Crystal  Space group  Case  experimental value  Functional  Remark  Result
Na₆(PO₄)₂·H₂O  C2/c  -  -  DFT-r2SCAN  -  mean Bader basin volume (Na) 8.3 Å³; mean Bader basin volume (H) 1.6 Å³; mean Bader basin volume (P) 2.8 Å³; mean Bader basin volume (O) 17.0 Å³
MgAl2  I41/amd  -  -  DFT-r2SCAN  -  mean Bader charge (Mg) 1.51 e; mean Bader charge (Al) -0.76 e
CuGa2AsSe2  I-4m2  Cu on Ga's site, in the growth that favours it most  -  r2SCAN with HSE06 band edges  further charges may be stable  formation energy with Fermi level at valence band top (charge 0) 1.22 eV; formation energy with Fermi level at valence band top (charge -1) 1.28 eV; formation energy with Fermi level at valence band top (charge -2) 1.73 eV
La₃Cu₄Au₂  C2/m  -  -  DFT-r2SCAN  -  unscreened plasma energy of free electrons 4.75 eV; least unscreened plasma energy over polarisations 3.94 eV; lowest plasmon 11.65 eV; plasmonic quality −ε1/ε2 at 633 nm 1.6; sunlight absorbed by an opaque piece 33 %; daylight through a 10 nm film 51 %
CdAlBiTe  R3m  -  -  r2SCAN+rVV10  -  energy above hull 12 meV/atom; cohesive energy 2.78 eV/atom; density 5.98 g/cm³; formation energy with spin-orbit coupling -0.224 eV/atom
Sr₂ZnF₆  Cmce  -  -  DFT-r2SCAN  -  mean electron effective mass 0.65 electron masses
Li₄BaCu₃F₁₂  Im-3  -  -  DFT-r2SCAN  -  energy above hull 0.0 meV/atom; cohesive energy 4.27 eV/atom; density 4.54 g/cm³
Sr₂CaSnS₄  P2/m  -  -  r2SCAN+rVV10  -  electron mass (along b) 0.37 m_e; electron mass (along [101]) 0.39 m_e; electron mass (along [10−1]) 0.86 m_e
BaAu4Sn12  Im-3  -  -  DFT-r2SCAN  metallic, and in good metals electrons carry most of the heat  bulk over shear modulus 2.46; longitudinal sound speed 3.46 km/s; transverse sound speed 1.77 km/s; mean sound speed 1.99 km/s; Debye temperature 198 K; minimum lattice thermal conductivity 0.44 W/(m K)
triiron aluminide (Fe₃Al)  Fm-3m  -  ordered moment 2.14 μB (D03, for Fe, the other Fe site, not Fe1)  AM05  -  density of states within about 0.2 eV of the Fermi level 0.949 states/eV per atom; mean Fermi velocity 2.214 10⁵ m/s; spin polarisation near the Fermi level -19.21 %; largest spin moment on one atom 2.289 μB
ordered Cs₀.₅Na₀.₅Au  Pnma  -  -  DFT-r2SCAN  -  electrons per atom (filled shells, Cs 5p) 6.0; band centre from the valence band top (filled shells, Cs 5p) -9.36 eV; electrons per atom (filled shells, Au 5d) 9.9; band centre from the valence band top (filled shells, Au 5d) -3.35 eV
Ca2InVO6  P21/c  electrons  -  HSE06 + spin-orbit coupling  -  Seebeck coefficient at 600 K (doping 1e+18 per cm³) -764 μV/K; Seebeck coefficient at 600 K (doping 1e+19 per cm³) -566 μV/K; Seebeck coefficient at 600 K (doping 1e+20 per cm³) -372 μV/K; Seebeck coefficient at 600 K (doping 1e+21 per cm³) -200 μV/K
Hf3Ni2Si4  C2/m  (010) surface, 7.8 Å film  -  DFT-HSE06  doubtful: it includes the strain energy of another functional's geometry  surface energy 2.04 J/m²
Sc₃Ru₂Zn  P4/mmm  -  -  DFT-r2SCAN  -  wavelength (dip in reflectance) 390 nm; reflectance (dip in reflectance) 39 %
BaSr₂Eu₂Cl₁₀  I4/mmm  -  -  r2SCAN+rVV10  -  field gradient Vzz (Ba) -3.17 ×10²¹ V/m²; field gradient's asymmetry (Ba) 0.00; quadrupole coupling size (Ba) 18.1 MHz; highest NQR line (Ba) 9.05 MHz; field gradient Vzz (Sr) 0.16 ×10²¹ V/m²; field gradient's asymmetry (Sr) 0.00
BiIrBr6  C2  -  -  r2SCAN+rVV10 shifted to the HSE06 gap  -  refractive index at 589 nm (nearly perpendicular to the ab plane) 2.31; refractive index at 589 nm (along b) 2.42; refractive index at 589 nm (at 4° from a) 2.43
Tb₃WO₆(BO₃)  P6₃  -  -  DFT-r2SCAN  -  powder d 0.44 pm/V; largest d with pump and harmonic polarised alike 1.07 pm/V; Miller ratio 0.014 pm/V
Na₄Si₂S₅  P-1  -  -  r2SCAN shifted to the HSE06 gap  -  refractive index at 589 nm (perpendicular to the ac plane) 2.05; refractive index at 589 nm (at 3° from a) 2.16; refractive index at 589 nm (at 17° from c) 2.19
GdNiIn₂  Cmcm  -  -  DFT-r2SCAN  -  magnetisation 1.03 T; spin polarisation at Fermi level -31 %
Pd₄AlGe  Pmc2₁  -  -  DFT-r2SCAN  -  permittivity at 633 nm (ε1) -7.3; permittivity at 633 nm (ε2) 22
SrMgGa₂Al₂  P-3m1  -  -  DFT-r2SCAN  -  plasma frequency 6.02 eV; rms Fermi velocity 8.33 ×10⁵ m/s; resistivity times mean free path 12.2 ×10⁻¹⁶ Ω m²; lowest plasma frequency 4.36 eV; highest plasma frequency 6.69 eV; resistivity times mean free path along best axis 10.3 ×10⁻¹⁶ Ω m²
TiSnO₄  P-42₁m  -  -  r2SCAN+rVV10  -  density 5.71 g/cm³; energy above competing phases 40 meV/atom; cohesive energy 5.92 eV/atom
KSbO3  Fd-3m  -  -  DFT-r2SCAN  -  elastic constant (C11) 217 GPa; elastic constant (C12) 89.1 GPa; elastic constant (C44) 98.6 GPa
niobium(IV) oxide (NbO₂)  I4₁/a  substitutional nitrogen impurity at the oxygen site, 16f (0.11, 0.39, 0.49), growth conditions giving the lowest defect formation energy  -  r2SCAN with HSE06 band edges  further charges may be stable  formation energy with Fermi level at valence band top (charge -1) 1.78 eV
HfFe2Al  Fm-3m  -  -  TM  -  density of states within about 0.4 eV of the Fermi level 0.991 states/eV per atom; spin polarisation near the Fermi level -56.72 %; largest spin moment on one atom 0.497 μB
WSe₂ monolayer/Al (100) interface  -  -  -  r2SCAN+rVV10  -  unrelaxed work of separation 0.376 J/m²; spacing 3.35 Å; work function of the contact 4.372 eV; change of vacuum level on adding the sheet -0.029 eV
KFeNpN₃  P-1  -  -  DFT-r2SCAN  -  field gradient Vzz (K) -2.33 ×10²¹ V/m²; field gradient's asymmetry (K) 0.73; quadrupole coupling size (K) 3.39 MHz; highest NQR line (K) 1.84 MHz; field gradient Vzz (Fe) 8.56 ×10²¹ V/m²; field gradient's asymmetry (Fe) 0.86
Os₄Al₁₃  C2/m  aluminum vacancy (V_Al) diffusion, path: the easiest that leads in all three directions  -  r2SCAN on a learned potential's paths  -  migration barrier in all three directions 0.76 eV
NiCm6Si2S14  P3  -  -  DFT-r2SCAN  -  mean Bader basin volume (Ni) 11.0 Å³; mean Bader basin volume (Cm) 19.1 Å³; mean Bader basin volume (Si) 5.3 Å³; mean Bader basin volume (S) 25.7 Å³
Mn₂BrCl₄  Fdd2  -  -  DFT-HSE06  -  sizes of the largest moments within atomic spheres (Mn) 4.12 μB
InAl₂Sb₃  Cc  -  -  r2SCAN+rVV10  -  rms displacement along one axis at 0 K (In) 0.043 Å; rms displacement along one axis at 0 K (Al) 0.055 Å; rms displacement along one axis at 0 K (Sb) 0.040 Å
EuMg2Sb2  P-3m1  121Sb Mössbauer spectrum  -  r2SCAN+rVV10  -  isomer shift against InSb (Sb) 1.59 mm/s; quadrupole coupling (Sb) -0.10 mm/s; field gradient Vzz (Sb) 0.23 ×10²¹ V/m²; field gradient's asymmetry (Sb) 0.00